Q: What does r2SCAN+rVV10 give for KAs4O6I (P6/mmm)?
A: The electron mass (in the ab plane) is 0.55 m_e and the electron mass (along c) is 1.1 m_e.

Q: What does r²SCAN give for Y₃FeIn₂Al₃ (P6̄2m, hexagonal)?
A: The resistivity times mean free path along worst axis is 52.7 ×10⁻¹⁶ Ω m².

Q: What does r²SCAN give for CuPdSbSe₃ (P2₁2₁2₁, orthorhombic)?
A: The nearest neighbours (Cu–Se) is 2.38 Å, the nearest neighbours (Pd–Se) is 2.44 Å and the nearest neighbours (Sb–Se) is 2.65 Å.

Task: estimate the r2SCAN with HSE06 band edges result for Si(100) with a Sc₃Si₅ overlayer.
Answer: electron barrier 0.0431 eV and hole barrier 1.08 eV

Q: What does r²SCAN give for Y4NiAl (P21/m)?
A: The computed band gap is 0.00 eV.

Task: estimate the r²SCAN result for Sr₄PtO₆ (R3̄c, rhombohedral).
Answer: bulk modulus 105 GPa

Task: estimate the r²SCAN result for Eu₂Au₂Sn₅ (P2₁/m, monoclinic).
Answer: electrons per atom (filled shells, Sn 5s) 1.5, band centre from the Fermi level (filled shells, Sn 5s) -7.17 eV, electrons per atom (filled shells, Sn 5p) 2.6 and band centre from the Fermi level (filled shells, Sn 5p) -3.01 eV

Task: estimate the r²SCAN result for the neutral point defect v_O in α-NbO₂ (I4₁/a, tetragonal) (16f site at (0.13, 0.01, 0.26), O-rich conditions).
Answer: unrelaxed formation energy 6.44 eV and change of net moment 0.0 μB

Task: estimate the SevenNet-l3i5 (machine-learned potential) result for HgGeBiSb (I212121) (1 + 1 superlattice).
Answer: volume 34.7 Å³/atom

Task: estimate the r²SCAN result for monoclinic SrC₂.
Answer: static dielectric constant 8.5

Task: estimate the r2SCAN+U result for Ti₄V₂O₉ (Cc, monoclinic).
Answer: percent change of axes for 1 percent of volume (a) 0.32, percent change of axes for 1 percent of volume (b) 0.32 and percent change of axes for 1 percent of volume (c) 0.37

Q: What does r²SCAN give for Pd₁₂CuB₄ (Im3̄, cubic)?
A: The electrons per atom (filled shells, Pd 4d) is 9.2, the band centre from the Fermi level (filled shells, Pd 4d) is -2.99 eV, the electrons per atom (filled shells, Cu 3d) is 9.8, the band centre from the Fermi level (filled shells, Cu 3d) is -1.87 eV, the electrons per atom (filled shells, B 2p) is 2.3 and the band centre from the Fermi level (filled shells, B 2p) is -4.75 eV.